r²SCAN gives Mn₂HoGe₂ (I4/mmm, no. 139) a largest spin moment within a sphere without 4f moments of 3.49 μB.

r²SCAN predicts that Ni₁₃Pr₃B₂ (P6/mmm, no. 191) has a largest spin moment within a sphere without 4f moments of 0.49 μB.